η-Mn3N2 was studied in r2SCAN meta-GGA, where its unit cell volume equals 105.8 Å³ and its number of formula units Z equals 2.

Within r2SCAN meta-GGA, Hf3Pd2Zn [P4mm] is found to have a unit cell volume (6 atoms) of 107.6 Å³.

Within DFT (PBEsol), MgO3Zr [R32] is found to have a unit cell volume (hexagonal axes, Z = 6) of 370.6 Å³.

O6Ru2Si [P2_1] was studied in r2SCAN meta-GGA, where its unit cell volume equals 796.3 Å³ and its number of formula units Z equals 8.

Within r2SCAN+rVV10, AgAlHg2Se4 [I-42m] is found to have a unit cell volume of 424.8 Å³, a number of formula units Z of 2 and a volume per atom of 26.55 Å³.

rock salt SSr [Fm-3m] was studied in CHGNet 0.3.0 (machine-learned potential), where its unit cell volume (8 atoms) equals 223.4 Å³.

Within r2SCAN meta-GGA, N4Ru3Zr [Cmmm] is found to have a unit cell volume of 164.6 Å³ and a number of formula units Z of 2.

K2Ba(CO3)2 [R-3m] was studied in r2SCAN meta-GGA, where its unit cell volume (hexagonal axes, Z = 3) equals 535.6 Å³.

VS2 [P42/mnm] was studied in r2SCAN meta-GGA, where its unit cell volume (6 atoms) equals 104.1 Å³ and its volume per atom equals 17.35 Å³.

NbN [I41md] was studied in PET-OMat-S (machine-learned potential), where its unit cell volume equals 88.97 Å³ and its number of atoms in the cell equals 8.

Within HSEsol, AgCuF8Sr2 [Fmmm] is found to have a unit cell volume of 693.3 Å³, a number of formula units Z of 4 and a volume per atom of 14.44 Å³.

RhTa2W [P4/mmm] was studied in r2SCAN meta-GGA, where its unit cell volume (Z = 1) equals 65.44 Å³.